According to r2SCAN meta-GGA, AuAgSr2 (P21/m, no. 11) has an absorption of a small sphere in water (400 to 700 nm) of 36 μm²/μm³ and an absorption of a small sphere in water (700 to 1350 nm) of 8.4 μm²/μm³.
According to r2SCAN meta-GGA, Y6Rh5Ir (Cmmm) has an absorption of a small sphere in water (400 to 700 nm) of 24 μm²/μm³ and an absorption of a small sphere in water (700 to 1350 nm) of 5.7 μm²/μm³.